Sr2ZrPt7Ge3 (space group I-4m2) by r2SCAN meta-GGA => magnetic moment 0.00 μB/formula unit